Simulation summary

crystal & space group & functional & valence-band separation E$_{v1}$ − E$_{v2}$ [eV] \\
\hline
LaMg$_{2}$H$_{7}$ & P4$_{1}$2$_{1}$2, no. 92 & r2SCAN & 0.00 \\
Sr6YGa(BO3)6 & R-3 & r2SCAN & 0.00 \\
YInGa$_{2}$S$_{6}$ & C2/c, no. 15 & r2SCAN & 0.15 \\
Ca$_{4}$Bi$_{2}$O & I4/mmm, no. 139 & r2SCAN+rVV10 & 0.00 \\
Ra$_{2}$LuBiO$_{6}$ & Fm-3m, no. 225 & r2SCAN & 0.00 \\
Na3Sr3SbAs2 & P-62m & r2SCAN+rVV10 & 0.15 \\
RbAu(SeO$_{4}$)$_{2}$ & C2/m, no. 12 & r2SCAN & 0.41 \\
Mg$_{2}$TaPt$_{3}$Sb$_{3}$ & Cc, no. 9 & r2SCAN & 0.10 \\
K$_{4}$Ta$_{2}$O$_{7}$ & C2/m, no. 12 & r2SCAN & 0.09 \\
CrO$_{3}$ & Amm2, no. 38 & r2SCAN+rVV10 & 0.44 \\
C13H10N2O6S & P-1 & r2SCAN+rVV10 & 0.12 \\
Sr$_{2}$GaTaO$_{6}$ & C2/m, no. 12 & r2SCAN & 0.00 \\